Calculated properties

PET-OMat-S+D3(BJ) (machine-learned potential) gives lithium aluminum iodide [#115] a unit cell volume (Z = 1) of 198.4 Å³.

r²SCAN gives K3LiSiO4 [C2] a cell volume V of 573.1 Å³ and a number of formula units Z of 4.